Computed values

Within PBEsol+DMFT, a (110) film of BaVS3 (about 11 Å thick) is found to have an electronic heat capacity coefficient γ of 23.360 mJ/(mol K²).
Sr<sub>3</sub>MnN<sub>3</sub> (P6<sub>3</sub>/m) (under biaxial strain of -0.5% in the (0001) plane) was studied in PBEsol+DMFT, where its electronic heat capacity coefficient γ equals 48.930 mJ/(mol K²).